Simulation summary

Formula & Symmetry & System & Method & Remark & Result \\
\hline
Cd$_{2}$AsI & I-42d & - & r²SCAN & - & bulk modulus 32 GPa \\
SbSiTe2 & P-3m1 & no spin & r2SCAN+rVV10 & - & theoretical band gap 0.00 eV \\
MgGa2Se4 & I-42m & - & PET-MAD-S 1.6 (machine-learned potential) & without LO-TO splitting & top optical phonon 291 cm-1 \\
T-phase FeBiO$_{3}$(212) surface & - & - & r2SCAN+U & may be polar & surface energy 0.86 J/m2 \\
PaS$_{2}$Br$_{2}$ & C2/m & - & HSE & - & theoretical least direct gap 1.86 eV \\
Bi$_{2}$AcRb$_{3}$Se$_{6}$ & C2/m & - & r2SCAN+rVV10 shifted to the HSE06 gap & - & refractive index at 589 nm (perpendicular to the ab plane) 2.74; refractive index at 589 nm (along b) 3.04; refractive index at 589 nm (along a) 3.04 \\
Pd$_{2}$MgThGe$_{2}$ & P-3m1 & - & r²SCAN & - & interband ε2 (0.5 eV) 53; interband ε2 (0.75 eV) 29; interband ε2 (1 eV) 18; interband ε2 (1.25 eV) 13; interband ε2 (1.5 eV) 11; interband ε2 (2 eV) 12 \\
GaIn$_{2}$BiS$_{6}$ & P2$_{1}$/m & antisite Ga on the In sublattice, 2e (0.24, 0.25, 0.78) & r2SCAN+rVV10 with HSE06 band edges & - & transition level above valence band (+1/0) 0.10 eV; transition level below conduction band (+1/0) 2.62 eV; transition level above valence band (0/-1) 2.63 eV; transition level below conduction band (0/-1) 0.08 eV \\